First-principles data

Co$_{4}$YBaP$_{4}$ (P4/mmm); r2SCAN + spin-orbit coupling; local orbital moment on Y for spin quantisation along the c axis 0.000 μB
Co$_{9}$Si$_{4}$B$_{2}$ (I-42m), Br$_\text{i}$; DFT (r2SCAN); relaxation volume Ω$_{rel}$ of an interstitial bromine atom 21.8 Å³; change in total cell magnetisation on addition of one bromine atom 3.62 μB
Rb2AuBi (Cmcm); r2SCAN+rVV10; mean atomic volume 38.2 Å3/atom
Cu$_{2}$Th (P6/mmm); DFT (r2SCAN); absorption cross section per unit volume of a small sphere in water from 400 to 700 nm 22 μm²/μm³; absorption cross section per unit volume of a small sphere in water from 700 to 1350 nm 3.3 μm²/μm³
BaCa3Pt (I4mm); r2SCAN+rVV10; R(450 nm) 49 %; R(550 nm) 56 %; R(633 nm) 63 %; R(650 nm) 64 %
MoTa$_{4}$Se$_{9}$S (R3m); r2SCAN+rVV10; S quadrupolar coupling constant C$_{Q}$ (absolute value) 5.00 MHz; highest ν$_{NQR}$(S) 2.50 MHz
CoZrGe(010) surface (Pnma), 7.8 Å thick layer; HSEsol; calculated E$_{gap}$ 0.00 eV
GaAlNP (Cc); vdW-DF; mean atomic volume 16.1 Å3/atom
Ga$_{5}$InAsSb$_{5}$ (P3m1); PBEsol0; calculated lowest direct band-gap energy E$_{dir}$ 1.137 eV
Fe$_{4}$CaSr$_{3}$O$_{12}$ (P4/mmm); r2SCAN+U; worst-axis resistivity scaling figure of merit ρ$_{0}$ × λ 31.1 ×10⁻¹⁶ Ω m²; transport spin polarization 100 %
VF$_{4}$ (Pnnm); r2SCAN+U+rVV10; m$_{e}$* (DOS) 16 m0; CB effective density of states at 300 K 1.6e+21 cm^-3; E(next same-spin CB) − E(lowest CB) 0.00 eV; hole mass 23 m0; m*$_{DOS}$,h 21 m0; effective valence band density of states (300 K) 2.4e+21 cm^-3
ZrScN$_{2}$ (R-3m); r2SCAN+rVV10; mean atomic volume 11.6 Å3/atom